First-principles data

Compound  Symmetry  System  Method  Remark  Result
monoclinic Rb3Pa2UN6  C2/m, #12  -  r²SCAN shifted to the HSE06 gap  -  refractive index at long wavelengths 2.29; electronic permittivity 5.24; refractive index at 589 nm 2.38; birefringence at long wavelengths 0.306; birefringence at 589 nm 0.347; Abbe number 17
tetragonal Hf2TiNbO  P4/mmm, #123  -  r²SCAN  -  electrons per atom (filled shells, O 2p) 4.8; band centre from the Fermi level (filled shells, O 2p) -7.74 eV
orthorhombic Li4AsF  Cmc21, #36  -  r²SCAN  -  distance to the next valence band 0.51 eV
orthorhombic LaCu4Si2  Cmmm, #65  -  r²SCAN  -  shear modulus 66.1 GPa; Young's modulus 167 GPa; Poisson ratio 0.26; density 6.88 g/cm³; hydrostatic bulk modulus 118 GPa; universal anisotropy index 0.44
hexagonal Y5Si3H  P63/mcm, #193  (10-12) surface plane  r²SCAN  -  surface energy 1.15 J/m2
triclinic HgC12N6H8Cl2  P-1, #2  -  r²SCAN+rVV10  -  distance to the next valence band 0.28 eV
rhombohedral CrO2  R3m, #160  on the lattice of MoO2  LDA  -  computed band gap 0.00 eV
SmZrSn  I4/mmm  -  r²SCAN  -  volume 27.3 Å³/atom
orthorhombic Ce2GdMn6Si6  Fmmm, #69  -  optPBE-vdW  -  computed band gap 0.00 eV
hexagonal ScBr3  P63/mcm, #193  -  r²SCAN+rVV10  -  shear modulus 7 GPa; Young's modulus 17 GPa
YMg6Ag2  P4/mmm  -  r²SCAN  -  reflectance (450 nm) 83 %; reflectance (550 nm) 80 %; reflectance (633 nm) 77 %; reflectance (650 nm) 76 %
amorphous Ge32Se25Te24S19  -  -  r²SCAN+rVV10  a learned potential made the glass  density 4.292 g/cm³; Young's modulus 17.864 GPa; mean coordination 2.657; mean bond length 2.432 Å; formation energy -0.132 eV/atom